Simulation summary

- tetragonal Zr₂Rh₂Sn [P4/mbm]: r2SCAN D(E_F) 0.45 per eV per atom